DFT results

At the PBEsol level, NbSi2C3 (space group I-4m2) shows a cell volume of 138.9 Å³ and a number of formula units Z of 2.

At the r²SCAN level, FePd8Al2 (space group Immm) shows a cell volume (22 atoms) of 325.2 Å³ and a volume per atom of 14.78 Å³.

At the r2SCAN+rVV10 level, LiO₆TiWZn (space group R3) shows a cell volume (hexagonal axes) of 305.7 Å³, a number of formula units Z of 3 and a volume per atom of 10.19 Å³.

At the r²SCAN level, AlMnTa (space group Imma) shows a cell volume (Z = 4) of 179.6 Å³.

At the r²SCAN level, Ag₂GeS₄Zn (space group P4̄2m) shows a cell volume of 171.4 Å³ and a number of atoms in the cell of 8.

At the r2SCAN+SOC level, CdGa₂ (space group I4/mmm) shows a cell volume (Z = 2) of 115.9 Å³.

At the PBEsol level, Ba₆CaMg₄Sr₅ (space group C2/m) shows a cell volume (32 atoms) of 1465 Å³ and a volume per atom of 45.80 Å³.

According to rigid-ion Morse (force field), orthorhombic tridymite (O₂Si) (space group C222₁) has a cell volume (24 atoms) of 365.2 Å³.

According to PET-OMAD-S (machine-learned potential), CsPdRbSe₂ (space group Imm2) has a cell volume (10 atoms) of 300.1 Å³.

At the r²SCAN level, Li₄Si₂Sr (space group R3̄m) shows a cell volume (hexagonal axes, Z = 3) of 423.1 Å³.

At the PBEsol level, AsBaLi₂MgO₈P (space group P3) shows a cell volume (Z = 1) of 162.2 Å³.

According to r2SCAN+U, Sr4MnPdO8 (space group Cmmm) has a cell volume of 373.2 Å³ and a number of atoms in the cell of 28.